{"compound": "delta-TiH2", "space_group": "Fm-3m", "method": "MACE-MPA-0 (machine-learned potential)", "unit cell volume [Å³]": 85.09, "number of atoms in the cell": 12}